intermetallic Nb7Co6 [R-3m, No. 166] was studied in DFT-PBEsol, where its unit cell volume (hexagonal axes) equals 539.7 Å³ and its number of atoms in the cell equals 39.

rhenium antimonide (ReSb4) [P-1, No. 2] was studied in RPBE, where its conventional cell volume equals 281.7 Å³ and its number of formula units Z equals 2.

copper chromium oxide (Cu2CrO2) [P-3m1, No. 164] was studied in r2SCAN+rVV10 (remark: not the ground state), where its unit-cell volume equals 54.90 Å³, its number of formula units Z equals 1 and its volume per atom equals 10.98 Å³.

ZrSiO4 [R-3m, No. 166] was studied in DFT (r2SCAN), where its unit cell volume (hexagonal axes) equals 169.6 Å³ and its number of formula units Z equals 3.

intermetallic NiCu4 [I4/m, No. 87] was studied in DFT (r2SCAN), where its unit-cell volume (Z = 2) equals 111.8 Å³.

Cd2As2O7 [C2/c, No. 15] was studied in DFT (r2SCAN), where its unit cell volume (Z = 4) equals 603.2 Å³.

Within DFT (r2SCAN), lanthanum aluminum tungsten nitride (La2AlWN5) [P2_1/c, No. 14] is found to have a unit cell volume (36 atoms) of 599.4 Å³ and a volume per atom of 16.65 Å³.

Within DFT (r2SCAN), copper platinum sulfide (Cu3Pt3S8) [R-3m, No. 166] is found to have a volume of the conventional unit cell (hexagonal axes) of 758.5 Å³ and a number of formula units Z of 3.

Within DFT-PBEsol, Y2SiTe [I4_1/amd, No. 141] is found to have a cell volume V of 419.5 Å³ and a number of atoms in the cell of 16.

Within DFT (r2SCAN), molybdenum phosphide (MoP) [P-6m2, No. 187] is found to have a unit cell volume of 28.84 Å³, a number of formula units Z of 1 and a volume per atom of 14.42 Å³.

Within r2SCAN+rVV10, barium silver bismuth telluride (BaAgBiTe3) [P2_1/m, No. 11] is found to have a unit cell volume (Z = 2) of 409.8 Å³.

Zr3O3N2 [Cmcm, No. 63] was studied in DFT (r2SCAN), where its unit cell volume (Z = 4) equals 458.6 Å³.